DFT results

Q: What does DFT (r2SCAN) give for the neutral point defect V(Cs) in Cs3AuO (caesium auride oxide) [P63/mmc, #194] (30-atom cell, from the pure elements)?
A: The E_f is 2.37 eV.

Task: estimate the DFT (r2SCAN) result for a neutral Ge vacancy (site 2 of 3) in ScGe3 [Cmcm] (32-atom cell, Ge-rich).
Answer: E_f 1.30 eV

Q: What does DFT (r2SCAN) give for the neutral point defect V(Zn) in SmZn12 [I4/mmm, #139] (site 8f at 0.25 0.25 0.25, Zn-rich)?
A: The E_f is 0.85 eV.

Q: What does optB88-vdW give for a neutral Te-on-Ga antisite in AgGaTe2 [R3m] (28-atom cell, from the pure elements) (remark: doubtful: it includes the strain energy of another functional's geometry)?
A: The E_f is 1.16 eV.